TaNbC2 [P-4m2]
functional: r2SCAN
lowest zone-center optical phonon frequency (negative if imaginary): 139.6 cm⁻¹
ab-plane electron-phonon resistivity at 300 K: 17.21 μΩ cm
c-axis electron-phonon resistivity at 300 K: 18.28 μΩ cm
λ_e-ph: 0.542
electronic mean free path at T = 300 K: 6.610 nm